Ba2MgC6O6N6 (R-3), antisite Mg on the Ba sublattice, host decomposition products as atomic reservoirs / r²SCAN with HSE06 band edges / formation energy at the VBM for charge state +1 1.34 eV / formation energy at the VBM for charge state 0 2.46 eV / formation energy at the VBM for charge state -1 8.39 eV